Simulation summary

compound & symmetry & method & result \\
\hline
Sc2LiAlGa & Pmc21 & PET-OMAD-S (machine-learned potential) & unit-cell volume 192.7 Å³; number of formula units Z 2 \\
Li2SrGa2 & I4/mmm & PET-OMAD-S (machine-learned potential) & unit cell volume 214.5 Å³; number of formula units Z 2 \\